## Ni4Ti2ZrSb4 (I-42m), conduction-band electrons
HSE06 + SOC results
S (300 K, doping 1e+18 cm⁻³): -551 μV K⁻¹
S (300 K, doping 1e+19 cm⁻³): -355 μV K⁻¹
S (300 K, doping 1e+20 cm⁻³): -177 μV K⁻¹
S (300 K, doping 1e+21 cm⁻³): -52 μV K⁻¹

## BeNa2B2O5 (C2/c), conduction-band electrons
r2SCAN + SOC results
S (300 K, doping 1e+18 cm⁻³): -420 μV K⁻¹
S (300 K, doping 1e+19 cm⁻³): -228 μV K⁻¹
S (300 K, doping 1e+20 cm⁻³): -76 μV K⁻¹

## PbSr2 (Pnma), conduction-band electrons
HSE06 + SOC results
S (300 K, doping 1e+19 cm⁻³): -60 μV K⁻¹
S (300 K, doping 1e+20 cm⁻³): -72 μV K⁻¹

## Zr2Ca3O7 (Cmcm), conduction-band electrons
r2SCAN + SOC results
S (300 K, doping 1e+18 cm⁻³): -499 μV K⁻¹
S (300 K, doping 1e+19 cm⁻³): -303 μV K⁻¹
S (300 K, doping 1e+20 cm⁻³): -123 μV K⁻¹
S (300 K, doping 1e+21 cm⁻³): -32 μV K⁻¹

## Bi2(SeO3)3 (P21/c), electrons
r2SCAN + SOC results
S (300 K, doping 1e+18 cm⁻³): -626 μV K⁻¹
S (300 K, doping 1e+19 cm⁻³): -427 μV K⁻¹
S (300 K, doping 1e+20 cm⁻³): -228 μV K⁻¹
S (300 K, doping 1e+21 cm⁻³): -25 μV K⁻¹

## Sr2Sn (Pnma), electrons
r2SCAN + SOC results
remark: The undoped crystal's own electrons and holes change the coefficient by 10 μV/K or more up to 10¹⁸ per cm³ at 600 K and up to 10¹⁹ at 900 K, and the second set's often at heavier doping and lower temperature too. Those values hang on the gap, and on giving electrons and holes the same relaxation time. r2SCAN usually makes a gap too narrow. HSE06 gives these bands a gap of 0.57 eV
S (300 K, doping 1e+18 cm⁻³): -348 μV K⁻¹
S (300 K, doping 1e+19 cm⁻³): -166 μV K⁻¹
S (300 K, doping 1e+20 cm⁻³): -80 μV K⁻¹
S (300 K, doping 1e+21 cm⁻³): -33 μV K⁻¹

## NbP2 (C2/m), valence-band holes
r2SCAN + SOC results
remark: The undoped crystal's own electrons and holes change the coefficient by 10 μV/K or more up to 10²⁰ per cm³ at 300 K, up to 10²¹ at 600 K and up to 10²¹ at 900 K, and the second set's often at heavier doping and lower temperature too. Those values, of which some even have their sign reversed, hang on the overlap, and on giving electrons and holes the same relaxation time. r2SCAN can close a real gap. HSE06 gives these bands no gap
S (300 K, doping 1e+18 cm⁻³): 27 μV K⁻¹
S (300 K, doping 1e+19 cm⁻³): 28 μV K⁻¹
S (300 K, doping 1e+20 cm⁻³): 38 μV K⁻¹
S (300 K, doping 1e+21 cm⁻³): 31 μV K⁻¹

## rhombohedral NaAsF6, valence-band holes
HSE06 + SOC results
remark: The holes are so heavy that they may hop rather than move in bands, which the calculation assumes
S (300 K, doping 1e+18 cm⁻³): 932 μV K⁻¹
S (300 K, doping 1e+19 cm⁻³): 734 μV K⁻¹
S (300 K, doping 1e+20 cm⁻³): 536 μV K⁻¹
S (300 K, doping 1e+21 cm⁻³): 338 μV K⁻¹

## rock-salt LaP, valence-band holes
HSE06 + SOC results
S (300 K, doping 1e+18 cm⁻³): -59 μV K⁻¹
S (300 K, doping 1e+19 cm⁻³): 178 μV K⁻¹
S (300 K, doping 1e+20 cm⁻³): 91 μV K⁻¹
S (300 K, doping 1e+21 cm⁻³): 48 μV K⁻¹

## TaGaBaO5 (C2/c), conduction-band electrons
r2SCAN + SOC results
S (300 K, doping 1e+18 cm⁻³): -470 μV K⁻¹
S (300 K, doping 1e+19 cm⁻³): -276 μV K⁻¹
S (300 K, doping 1e+20 cm⁻³): -116 μV K⁻¹
S (300 K, doping 1e+21 cm⁻³): -59 μV K⁻¹

## PtMgY2O6 (P21/c), valence-band holes
r2SCAN + SOC results
S (300 K, doping 1e+18 cm⁻³): 606 μV K⁻¹
S (300 K, doping 1e+19 cm⁻³): 408 μV K⁻¹
S (300 K, doping 1e+20 cm⁻³): 220 μV K⁻¹
S (300 K, doping 1e+21 cm⁻³): 86 μV K⁻¹

## CuBaSeF (P4/nmm), conduction-band electrons
HSE06 + SOC results
S (300 K, doping 1e+18 cm⁻³): -405 μV K⁻¹
S (300 K, doping 1e+19 cm⁻³): -214 μV K⁻¹
S (300 K, doping 1e+20 cm⁻³): -71 μV K⁻¹

## Li2AlO(BO3) (P21/c), electrons
HSE06 + SOC results
S (300 K, doping 1e+18 cm⁻³): -421 μV K⁻¹
S (300 K, doping 1e+19 cm⁻³): -229 μV K⁻¹
S (300 K, doping 1e+20 cm⁻³): -77 μV K⁻¹

## NbO5P (Pna21), conduction-band electrons
HSE06 + SOC results
S (300 K, doping 1e+18 cm⁻³): -674 μV K⁻¹
S (300 K, doping 1e+19 cm⁻³): -476 μV K⁻¹
S (300 K, doping 1e+20 cm⁻³): -280 μV K⁻¹
S (300 K, doping 1e+21 cm⁻³): -79 μV K⁻¹

## HgAg2GeTeSe3 (Cm), conduction-band electrons
r2SCAN + SOC results
remark: The undoped crystal's own electrons and holes change the coefficient by 10 μV/K or more up to 10¹⁸ per cm³ at 300 K, up to 10¹⁹ at 600 K and up to 10¹⁹ at 900 K, and the second set's often at heavier doping and lower temperature too. Those values hang on the gap, and on giving electrons and holes the same relaxation time. r2SCAN usually makes a gap too narrow. HSE06 gives these bands a gap of 0.35 eV
S (300 K, doping 1e+18 cm⁻³): -71 μV K⁻¹
S (300 K, doping 1e+19 cm⁻³): -58 μV K⁻¹
S (300 K, doping 1e+20 cm⁻³): -47 μV K⁻¹

## MgLa6Ge2S14 (P3), conduction-band electrons
HSE06 + SOC results
S (300 K, doping 1e+18 cm⁻³): -538 μV K⁻¹
S (300 K, doping 1e+19 cm⁻³): -342 μV K⁻¹
S (300 K, doping 1e+20 cm⁻³): -156 μV K⁻¹
S (300 K, doping 1e+21 cm⁻³): -28 μV K⁻¹

## Al2MgCl8 (C2/c), conduction-band electrons
HSE06 + SOC results
S (300 K, doping 1e+18 cm⁻³): -392 μV K⁻¹
S (300 K, doping 1e+19 cm⁻³): -202 μV K⁻¹
S (300 K, doping 1e+20 cm⁻³): -63 μV K⁻¹

## Mg5SeS4 (I4/mmm), electrons
r2SCAN + SOC results
S (300 K, doping 1e+18 cm⁻³): -455 μV K⁻¹
S (300 K, doping 1e+19 cm⁻³): -261 μV K⁻¹
S (300 K, doping 1e+20 cm⁻³): -91 μV K⁻¹
S (300 K, doping 1e+21 cm⁻³): -25 μV K⁻¹

## MgCuP (Pnma), holes
r2SCAN + SOC results
remark: The undoped crystal's own electrons and holes change the coefficient by 10 μV/K or more up to 10¹⁸ per cm³ at 300 K, up to 10¹⁹ at 600 K and up to 10²⁰ at 900 K, and the second set's often at heavier doping and lower temperature too. Those values, of which some even have their sign reversed, hang on the gap, and on giving electrons and holes the same relaxation time. r2SCAN usually makes a gap too narrow. HSE06 gives these bands a gap of 0.50 eV
S (300 K, doping 1e+18 cm⁻³): 390 μV K⁻¹
S (300 K, doping 1e+19 cm⁻³): 282 μV K⁻¹
S (300 K, doping 1e+20 cm⁻³): 105 μV K⁻¹
S (300 K, doping 1e+21 cm⁻³): 30 μV K⁻¹

## PbAs2O6 (P-31m), conduction-band electrons
r2SCAN + SOC results
S (300 K, doping 1e+18 cm⁻³): -366 μV K⁻¹
S (300 K, doping 1e+19 cm⁻³): -180 μV K⁻¹
S (300 K, doping 1e+20 cm⁻³): -53 μV K⁻¹

## TbRbS2 (R-3m), conduction-band electrons
r2SCAN + SOC results
S (300 K, doping 1e+18 cm⁻³): -531 μV K⁻¹
S (300 K, doping 1e+19 cm⁻³): -335 μV K⁻¹
S (300 K, doping 1e+20 cm⁻³): -153 μV K⁻¹
S (300 K, doping 1e+21 cm⁻³): -42 μV K⁻¹

## Al2SrS4 (Cccm), conduction-band electrons
HSE06 + SOC results
S (300 K, doping 1e+18 cm⁻³): -517 μV K⁻¹
S (300 K, doping 1e+19 cm⁻³): -321 μV K⁻¹
S (300 K, doping 1e+20 cm⁻³): -149 μV K⁻¹
S (300 K, doping 1e+21 cm⁻³): -42 μV K⁻¹

## Sr3BiN (Pm-3m), holes
r2SCAN + SOC results
remark: The undoped crystal's own electrons and holes change the coefficient by 10 μV/K or more up to 10¹⁸ per cm³ at 600 K and up to 10¹⁹ at 900 K, and the second set's often at heavier doping and lower temperature too. Those values hang on the gap, and on giving electrons and holes the same relaxation time. r2SCAN usually makes a gap too narrow. HSE06 gives these bands a gap of 0.58 eV
S (300 K, doping 1e+18 cm⁻³): 327 μV K⁻¹
S (300 K, doping 1e+19 cm⁻³): 150 μV K⁻¹
S (300 K, doping 1e+20 cm⁻³): 49 μV K⁻¹

## Mg6CdZnO8 (P4/mmm), holes
HSE06 + SOC results
S (300 K, doping 1e+18 cm⁻³): 511 μV K⁻¹
S (300 K, doping 1e+19 cm⁻³): 313 μV K⁻¹
S (300 K, doping 1e+20 cm⁻³): 119 μV K⁻¹
S (300 K, doping 1e+21 cm⁻³): 13 μV K⁻¹